Simulation summary

wurtz-stannite Ag$_2$CdGeS$_4$, temperature: 900, bands: hse06, carriers: holes, doping: 19 by AMSET without the carriers' screening of phonons (r²SCAN's bands fitted to HSE06's, with spin-orbit coupling) -> AMSET-calculated hole mobility μ$_h$ at 900 K 3 cm²/(V s), AMSET-calculated p-type mobility at 900 K along the axis with the second-highest mobility 2 cm²/(V s), relative contribution of polar optical phonons to hole scattering in the pure crystal at 900 K 90 %, Fröhlich scattering rate for holes in the pristine material at 900 K 384.5 per ps, μ$_h$ (p = 10¹⁹ cm⁻³, 900 K, AMSET) 3 cm²/(V s), electrical conductivity σ computed with AMSET for 10¹⁹ cm⁻³ hole doping at 900 K 4 S/cm